formula	symmetry	functional	result
barium oxide (BaO₃)	Aea2, no. 41	DFT-r2SCAN	unit cell volume (Z = 4) 268.2 Å³; volume per atom 16.76 Å³
ordered Hg₀.₅Zn₀.₅Te	R3m, no. 160	MACE-MPA-0 (machine-learned potential)	volume of the unit cell (hexagonal axes) 399.7 Å³; number of atoms in the cell 12
lithium yttrium plutonium selenide (Li₄Y₃PuSe₈)	R3̄m, no. 166	DFT-r2SCAN	unit cell volume (hexagonal axes, Z = 3) 1129 Å³
bismuth gold telluride (Bi₂AuTe₅)	R3̄m, no. 166	r2SCAN+D4	unit cell volume (hexagonal axes) 738.2 Å³; number of formula units Z 3; volume per atom 30.76 Å³
indium telluride (In₃Te₄)	R3̄m, no. 166	r2SCAN+rVV10	unit cell volume (hexagonal axes) 650.6 Å³; number of formula units Z 3
WNiIr	Ama2	DFT-r2SCAN	unit cell volume (Z = 4) 161.6 Å³; volume per atom 13.47 Å³
potassium zinc antimonide (KZnSb)	P6₃/mmc, no. 194	DFT-PBE	conventional cell volume (6 atoms) 194.3 Å³; volume per atom 32.39 Å³
cadmium zinc thiocyanate	C2, no. 5	DFT-r2SCAN	volume of the conventional unit cell (28 atoms) 586.9 Å³
Hf-Co compound HfCo₂	P6₃/mmc, no. 194	DFT-r2SCAN	volume of the conventional unit cell 163.0 Å³; number of formula units Z 4; volume per atom 13.58 Å³
SrMg2PAs	P3m1	PET-MAD-S 1.6 (machine-learned potential)	volume of the conventional unit cell (Z = 1) 120.6 Å³
TiSnSe₄O₁₂	P1̄, no. 2	MACE-MPA-0 (machine-learned potential)	conventional cell volume (18 atoms) 280.9 Å³; volume per atom 15.61 Å³
Mn4Fe8CoNi	C2	DFT-r2SCAN	cell volume V (Z = 2) 352.3 Å³; volume per atom 12.58 Å³
Pt-Rh-Co-Al compound PtRh₂CoAl₄	C2/m, no. 12	DFT-r2SCAN	unit cell volume 209.3 Å³; number of formula units Z 2
zinc silver silicide (Zn₅AgSi)	P4/mmm, no. 123	DFT-HSE06	unit cell volume (7 atoms) 113.7 Å³
cesium sodium chloride (Cs₂NaCl₃)	P3̄m1, no. 164	PET-MAD-S 1.6 (machine-learned potential)	cell volume (6 atoms) 206.7 Å³
scandium iron germanide (ScFe₂Ge)	I4/mmm, no. 139	DFT-r2SCAN	conventional cell volume (Z = 2) 118.6 Å³
lithium lanthanum bromide (LiLaBr₄)	R3̄m, no. 166	PBE+D3(BJ)	unit-cell volume (hexagonal axes, 18 atoms) 493.1 Å³
erbium molybdenum carbide (ErMo₁₅C₈)	P1, no. 1	DFT-PBEsol	unit cell volume 300.2 Å³; number of formula units Z 1
Ag₂TiSeTe₂	Cmc2₁, no. 36	DFT-HSE06	cell volume V (Z = 4) 713.2 Å³
osmium tetraoxide	C2/c, no. 15	r2SCANh	volume of the conventional unit cell 323.6 Å³; number of formula units Z 4
MoGeAs	P3₂12, no. 153	MACE-MPA-0 (machine-learned potential)	unit cell volume 139.3 Å³; number of atoms in the cell 9
Li₅(B₂H₇)₂(BH₄)₃	Cmmm, no. 65	DFT-r2SCAN	cell volume 2748 Å³; number of formula units Z 8
Ge₄SeS₃	Pm, no. 6	DFT-PBE	volume of the conventional unit cell 172.3 Å³; number of formula units Z 1
InAl₃Sb₂P₂	P3m1, no. 156	DFT (LDA)	unit cell volume 203.3 Å³; number of formula units Z 1; volume per atom 25.41 Å³